Calculated properties

compound, space group, method, result
NiAuIn2, P-3m1, r²SCAN, cell volume (Z = 1) 78.59 Å³
KRaCuF6, P312, r²SCAN, unit cell volume (Z = 1) 164.6 Å³; volume per atom 18.29 Å³